Computed values

Compound; Space group; Method; Result
zinc telluride; -; PET-MAD-S 1.6 (machine-learned potential); volume of the unit cell (Z = 4) 228.3 Å³
niobium(IV) oxide; I4_1/amd, #141; r2SCAN; volume of the unit cell (Z = 4) 141.8 Å³
Mg7PtMo16O56 (magnesium platinum molybdenum oxide); P1, #1; HSE06; "volume of the unit cell 1318 Å³; number of atoms in the cell 80; volume per atom 16.48 Å³"
PbSn4S5; I4/mmm; PBEsol; volume of the unit cell (20 atoms) 480.9 Å³
HfWO5 (hafnium tungsten oxide); Pm, #6; PBEsol; volume of the unit cell (7 atoms) 95.26 Å³
MgO; Fm-3m; r2SCAN; volume of the unit cell (Z = 4) 73.82 Å³
In-Al compound In6Al; C2/m, #12; PBE; "volume of the unit cell 365.2 Å³; number of formula units Z 2; volume per atom 26.09 Å³"
Ga6P3Sb2As; Pm; r2SCAN; "volume of the unit cell 279.6 Å³; number of atoms in the cell 12"
VCl2; C2/m; LDA; "volume of the unit cell 110.7 Å³; number of formula units Z 2"
C10H9NO3S; P-1, #2; r2SCAN+rVV10; "volume of the unit cell 480.0 Å³; number of formula units Z 2; volume per atom 10.00 Å³"
type-I clathrate Sr4Si23; -; r2SCAN; "volume of the unit cell 1079 Å³; number of formula units Z 2; volume per atom 19.98 Å³"
Hg2Mg5CdTe8 (mercury magnesium cadmium telluride); Pm, #6; PET-OMat-S (machine-learned potential); volume of the unit cell (16 atoms) 565.4 Å³